First-principles data

Calculations on CdGeN2 (space group I-42d) with DD-RSH-CAM with spin-orbit coupling yield a calculated bandgap difference (lowest direct − fundamental, DD-RSH-CAM) of 0.00 eV. Calculations on LiBC (space group P63/mmc) with DD-RSH-CAM yield a calculated bandgap difference (lowest direct − fundamental, DD-RSH-CAM) of 0.32 eV. With DD-RSH-CAM with spin-orbit coupling, we obtain for AgMg2GaTe4 (space group I-4) a calculated bandgap difference (lowest direct − fundamental, DD-RSH-CAM) of 0.00 eV. With DD-RSH-CAM, we obtain for Mg3P2 (space group Pn-3m) a calculated bandgap difference (lowest direct − fundamental, DD-RSH-CAM) of 0.13 eV. With DD-RSH-CAM with spin-orbit coupling, we obtain for BeSiAs2 (space group Pmc21) a calculated bandgap difference (lowest direct − fundamental, DD-RSH-CAM) of 0.33 eV.